DFT results

According to hybrid DFT (HSE06), O vacancy in Ba2LaTaO6 in C2/m (site 8j at 0.04 0.27 0.31) (remark: further charges may be stable) has a transition level above valence band (+2/+1) of 3.70 eV, a transition level below conduction band (+2/+1) of 1.40 eV, a transition level above valence band (+1/0) of 4.39 eV and a transition level below conduction band (+1/0) of 0.71 eV.

According to r2SCAN with HSE06 band edges, a vacant Bi site in rhombohedral AgBiSe2 in #166 (remark: further charges may be stable) has a transition level above valence band (+1/-3) of 0.06 eV and a transition level below conduction band (+1/-3) of 0.67 eV.

According to phonons alone in r2SCAN, at 300 K, Mg8Ru in #139 has a mean free path of electrons at 300 K in r2SCAN, with any correction for spin-orbit coupling of 17.1 nm and a phonon-limited resistivity at 300 K in r2SCAN, with any correction for spin-orbit coupling of 14.03 μΩ cm.

At the DFT (r2SCAN) level, the CsAuF6 (10-10) surface in #148 (outermost layer F, subsurface a half layer of F and F) shows an outer atoms move out from slab middle (F) of -0.08 Å.

At the r2SCAN+U level, Mg6ZnMnO8 in P4/mmm shows an energy above hull of 26 meV/atom and a density of 4.25 g/cm³.

According to r2SCAN+rVV10, GaS(0001) on a PbSe(100) substrate has a work of separation of 0.30 J/m², a shortest distance across of 3.58 Å and an interface dipole of -0.07 eV.

According to DFT (r2SCAN), Sr5Ge3 in #140 has a resistivity times mean free path along worst axis of 491 ×10⁻¹⁶ Ω m².

At the AMSET without the carriers' screening of phonons (r2SCAN's bands fitted to HSE06's, with spin-orbit coupling) level, Cd2SiS4 in I-4 (temperature: 600, bands: hse06, carriers: electrons, doping: 19) shows a Seebeck coefficient with 10¹⁹ electrons per cm³ at 600 K by AMSET of -225 μV/K, a peak power factor with electrons at 600 K by AMSET of 2.9 μW/(cm K²), a peak power factor with electrons at 600 K by AMSET along the best axis of 3.1 μW/(cm K²), a ratio of the best axis's peak power factor with electrons at 600 K by AMSET to the worst axis's at that doping of 1.2 and a peak figure of merit with electrons at 600 K for an assumed lattice of 0.15.